{"formula": "CuAlSnSe4", "sg": "I-4", "xc": "r²SCAN with spin–orbit coupling", "remark": "The undoped crystal's own electrons and holes change the coefficient by 10 μV/K or more up to 10¹⁸ per cm³ at 900 K, and the second set's often at heavier doping and lower temperature too. Those values hang on the gap, and on giving electrons and holes the same relaxation time. r2SCAN usually makes a gap too narrow. HSE06 gives these bands a gap of 1.52 eV", "intrinsic carrier concentration n_i at T = 600 K [cm^-3]": 6.9e+15, "intrinsic carrier concentration n_i at T = 900 K [cm^-3]": 3.8e+17}
{"formula": "Cu₂CdGeTeSe₃", "sg": "Cm, no. 8", "xc": "HSE06 with spin–orbit coupling", "intrinsic carrier concentration n_i at T = 600 K [cm^-3]": 9.6e+15, "intrinsic carrier concentration n_i at T = 900 K [cm^-3]": 2.4e+17}